Calculated properties

At the PBE+U level, BaMn3Sn4O12 (Im-3) (remark: another spin order may be lower) shows a net magnetic moment of 5.0 μB per formula unit.

At the rev-vdW-DF2 level, V6O13 (C2/m) (remark: in its own antiferromagnetic order) shows a M_tot of 0.00 μB per formula unit.

At the DFT-r2SCAN level, sodium orthovanadate (No. 218) shows a total magnetic moment of 0.00 μB/formula unit.

According to DFT-PBEsol, yttrium antimonide (No. 63) has a net moment per formula unit of 0.00 μB.

According to r2SCAN+U, Li2GeVO5 (No. 129) (remark: the magnetic order is undecided) has a net magnetic moment of 0.00 μB per formula unit.

According to PBE+D3(BJ), WMo2ReS8 (No. 156) has a magnetic moment of 0.20 μB/formula unit.

According to DFT-PBEsol, FePb2TaO6 (No. 12) (remark: other calculations of this phase find no net moment) has a total spin moment of 5.0 μB per formula unit.

At the DFT-PBEsol level, CuBe (No. 221) shows a total magnetic moment of 0.00 μB/formula unit.

At the DFT-r2SCAN level, Li3CuNp2S6 (No. 12) shows a total magnetic moment of 0.00 μB per formula unit.

According to DFT-r2SCAN, Ba3ZrTi2O9 (No. 194) has a magnetic moment of 0.00 μB per formula unit.

According to RPBE, VPtSi (No. 216) (remark: another spin order may be lower) has a total magnetic moment of 1.00 μB per formula unit.

According to DFT-r2SCAN, lithium orthovanadate (No. 186) has a M_tot of 0.00 μB per formula unit.

At the r2SCAN+rVV10 level, KAg2SbS4 (I222) shows a net magnetic moment of 0.00 μB/formula unit.

According to DFT-PBEsol, MnFe3B4 (Pm) has a net moment of 5.37 μB/formula unit.

At the r2SCAN+rVV10 level, VMnRuCo (No. 216) shows a M_tot of 4.95 μB per formula unit.

According to r2SCAN+rVV10, Ca2TiO4 (No. 139) has a net moment m per formula unit of 0.00 μB.

At the DFT-PBE level, Cr3SnN (No. 166) shows a magnetic moment of 0.00 μB per formula unit.

At the BLYP level, MnSnCl6 (No. 146) (remark: another spin order may be lower) shows a total magnetic moment per formula unit of 5.00 μB.

At the r2SCAN+rVV10 level, Tl2MgSe2 (No. 164) shows a total spin moment per formula unit of 0.00 μB.

According to DFT-r2SCAN, NiSc2F10 (No. 12) has a M_tot of 0.00 μB per formula unit.

At the DFT-PBE level, Mn3SO6 (No. 146) (remark: other calculations of this phase find no net moment) shows a net moment of 5.0 μB/formula unit.

At the DFT-HSE06 level, CeCuOTe (No. 129) (remark: another spin order may be lower) shows a magnetic moment of 1.0 μB per formula unit.

According to WC, Sr2AgPdNi8 (No. 187) (remark: doubtful; another spin order may be lower) has a magnetic moment of 3.93 μB per formula unit.

At the DFT-r2SCAN level, Cs2K2P2O7 (No. 8) shows a net magnetic moment of 0.00 μB per formula unit.

According to DFT-HSE06, L21 MnFe2Ga (No. 225) (remark: not the ground state) has a total magnetic moment of 10.29 μB per formula unit.

At the DFT-PBE level, Mn2Cu3Ni3 (No. 115) (remark: another spin order may be lower) shows a total magnetic moment of 9.19 μB per formula unit.

At the DFT-r2SCAN level, LiBeGe14Bi (No. 216) shows a M_tot of 0.00 μB per formula unit.

According to DFT-r2SCAN, Hf6C3N4 (No. 146) has a net magnetic moment of 0.00 μB per formula unit.

At the DFT-PBEsol level, Pb4FeRuTa2O12 (No. 139) (remark: another spin order may be lower) shows a net moment m per formula unit of 6.0 μB.

According to r2SCAN+rVV10, BaHfSe2S (No. 62) has a total spin moment of 0.00 μB/formula unit.

At the HISS level, CrCu7 (No. 225) shows a total spin moment per formula unit of 4.44 μB.

According to DFT-PBEsol, Zr2AlN MAX phase has a magnetic moment per formula unit of 0.00 μB.